DFT results

At the r2SCAN+U level, the MnPO4·H2O(111) surface (space group C2/c, no. 15) (terminated by O over O) shows a filled surface states above valence top of 0.67 eV, an empty surface states below conduction bottom of 0.15 eV and a tensile surface stress averaged over directions of 1.7 N/m. According to r²SCAN, the ZnH2Se2O8(010) surface (space group P21/c, no. 14) (terminated by O (out of 3 O) over Se, 2 O (out of 3 O), O and ZnH) has a filled surface states above valence top of 0.84 eV and a tensile surface stress averaged over directions of -0.2 N/m. At the r²SCAN level, the (01-11) surface of Ca10(PO4)6Se (space group P-3) (ending in half a plane of O over half a plane of Ca, half a plane of O and O) shows a filled surface states above valence top of 0.28 eV, an empty surface states below conduction bottom of 0.74 eV and a tensile surface stress averaged over directions of -0.3 N/m. At the r2SCAN+rVV10 level, the InIrSe3(2-1-16) surface (space group R-3, no. 148) (terminated by Se over Se and In2Ir2Se2) shows a filled surface states above valence top of 0.16 eV and a tensile surface stress averaged over directions of 0.8 N/m. According to r²SCAN, the orthorhombic SrBi2Ta2O9(110) surface (space group Cmc21, no. 36) (terminated by BiO over O) has a filled surface states above valence top of 0.72 eV and a tensile surface stress averaged over directions of -0.7 N/m. According to r²SCAN, the In2MoO6(110) surface (space group P42/mnm, no. 136) (terminated by O over 2 O) has a filled surface states above valence top of 0.36 eV and a tensile surface stress averaged over directions of 1.1 N/m. According to r²SCAN, the (010) surface of BiMg2VO6 (space group Cmcm) (ending in 2 O over V) has a filled surface states above valence top of 1.03 eV and a tensile surface stress averaged over directions of -0.2 N/m. According to r²SCAN, the BaPdF4(112) surface (space group I4/mcm, no. 140) (terminated by F over 2 F) has a filled surface states above valence top of 0.52 eV and a tensile surface stress averaged over directions of 0.0 N/m. At the r2SCAN+rVV10 level, the C24H28Nd2O26(110) surface (space group P-1, no. 2) (terminated by O (out of 4 O) over 3 H (out of CH4O), CHO (out of CH4O), 3 O (out of 4 O) and H) (remark: 4f levels left out) shows a filled surface states above valence top of 0.24 eV and a tensile surface stress averaged over directions of 0.2 N/m. According to r²SCAN, the Y4Hf3O12(01-1) surface (space group P-1, no. 2) (terminated by O over O, O, O and O) has a filled surface states above valence top of 0.34 eV, an empty surface states below conduction bottom of 0.44 eV and a tensile surface stress averaged over directions of 2.7 N/m. According to r²SCAN, the (001) facet of high-pressure clinoenstatite (MgSiO3) (space group C2/c, no. 15) (terminated by O over 2 O) has a filled surface states above valence top of 0.79 eV, an empty surface states below conduction bottom of 0.31 eV and a tensile surface stress averaged over directions of 2.2 N/m. According to r²SCAN, the rutile ZnF2(101) surface (terminated by F over Zn) has a filled surface states above valence top of 0.31 eV and a tensile surface stress averaged over directions of 1.2 N/m. At the r²SCAN level, the LaScF6(100) surface (space group Fm-3m, no. 225) (terminated by F over LaScF4) shows a filled surface states above valence top of 1.01 eV, an empty surface states below conduction bottom of 0.37 eV and a tensile surface stress averaged over directions of 0.3 N/m. At the r²SCAN level, the hexagonal Li2O2(10-11) surface (space group P63/mmc, no. 194) (terminated by a half layer of Li over Li and O) shows a filled surface states above valence top of 0.18 eV and a tensile surface stress averaged over directions of 0.0 N/m. At the r²SCAN level, the (001) surface of BaCu2Ge2O7 (space group Pnma) (ending in 2 O over 2 Cu) shows a filled surface states above valence top of 0.17 eV, an empty surface states below conduction bottom of 0.44 eV and a tensile surface stress averaged over directions of -0.3 N/m. At the r²SCAN level, the BaC4O4(100) surface (space group I4/mcm, no. 140) (terminated by 2 O over 2 C) shows a filled surface states above valence top of 0.20 eV and a tensile surface stress averaged over directions of 0.0 N/m. According to r²SCAN, the Bi2W2O9(100) surface (space group Pbcn, no. 60) (terminated by a half layer of O over O and W) has a filled surface states above valence top of 0.12 eV, an empty surface states below conduction bottom of 0.60 eV and a tensile surface stress averaged over directions of 1.7 N/m. At the r²SCAN level, the Ca2Ru2O7(010) surface (space group Ima2, no. 46) (terminated by a half layer of O over a half layer of Ca2Ru2, a half layer of O and O) shows a filled surface states above valence top of 0.29 eV and a tensile surface stress averaged over directions of -0.5 N/m. According to r²SCAN, the rock salt CsF(110) surface (space group Fm-3m, no. 225) (terminated by a half layer of CsF over CsF) has a filled surface states above valence top of 0.12 eV and a tensile surface stress averaged over directions of 0.2 N/m. According to r²SCAN, the Ba2YNbO6(110) surface (space group Fm-3m, no. 225) (terminated by 2 O over Ba2YNbO2) has a filled surface states above valence top of 0.40 eV, an empty surface states below conduction bottom of 0.18 eV and a tensile surface stress averaged over directions of -0.1 N/m. At the r²SCAN level, the (010) surface of ZnSeO4·H2O (space group C2/c) (ending in 2 O over 2 H) shows a filled surface states above valence top of 0.56 eV and a tensile surface stress averaged over directions of 1.5 N/m. According to r2SCAN+rVV10, the AlGeTe3(10-13) surface (space group P-31m, no. 162) (terminated by Te over Te, a half layer of Ge, Te, Al, Te and Te) has a filled surface states above valence top of 0.15 eV and a tensile surface stress averaged over directions of 0.2 N/m. According to r²SCAN, the (100) surface of TbRhO3 (space group Pnma) (ending in 2 O over Tb) (remark: 4f levels left out) has a filled surface states above valence top of 0.13 eV, an empty surface states below conduction bottom of 0.51 eV and a tensile surface stress averaged over directions of 0.8 N/m. According to r²SCAN, the BaUTiO6(001) surface (space group P21/c, no. 14) (terminated by O over O and U) has a filled surface states above valence top of 0.16 eV and a tensile surface stress averaged over directions of 0.1 N/m. At the r²SCAN level, the calcite-type ZnCO3(10-17) surface (terminated by a half layer of ZnO2 over CO and ZnO2) shows a filled surface states above valence top of 0.43 eV and a tensile surface stress averaged over directions of 0.2 N/m. According to r2SCAN+U, the (001) facet of Sr2Mn(PO4)(P2O7) (space group P21/c, no. 14) (terminated by a half layer of O over a half layer of O and P) has a filled surface states above valence top of 0.15 eV, an empty surface states below conduction bottom of 0.22 eV and a tensile surface stress averaged over directions of 2.2 N/m. At the r²SCAN level, the ordered Hf0.5Zr0.5O2(1-11) surface (space group P-1, no. 2) (terminated by O over O and O) shows a filled surface states above valence top of 0.29 eV and a tensile surface stress averaged over directions of 3.2 N/m. At the r²SCAN level, the NaSrBO3(100) surface (space group P21/c, no. 14) (terminated by O over O and NaSrB) shows a filled surface states above valence top of 0.27 eV, an empty surface states below conduction bottom of 0.24 eV and a tensile surface stress averaged over directions of 0.2 N/m. According to r²SCAN, the (010) surface of Ag5SiO4 (space group Pnnm) (ending in O over 2 O) has a filled surface states above valence top of 0.13 eV, an empty surface states below conduction bottom of 0.15 eV and a tensile surface stress averaged over directions of 0.9 N/m. At the r²SCAN level, the Wadsley–Roth Nb9VO25(100) surface (terminated by O over Nb (out of NbO), O (out of NbO2), a half layer of O, NbO (out of NbO2), O (out of NbO) and O) shows a filled surface states above valence top of 0.46 eV and a tensile surface stress averaged over directions of 2.0 N/m. According to r2SCAN+U, the double perovskite Ba2NiMoO6(111) surface (space group Fm-3m, no. 225) (terminated by a half layer of Ni over BaO3) has a filled surface states above valence top of 0.32 eV, an empty surface states below conduction bottom of 0.27 eV and a tensile surface stress averaged over directions of -0.8 N/m. At the r²SCAN level, the La6IrO12(0001) surface (space group R-3, no. 148) (terminated by 3 O over 3 O and 3 La) shows a filled surface states above valence top of 0.29 eV and a tensile surface stress averaged over directions of 1.3 N/m.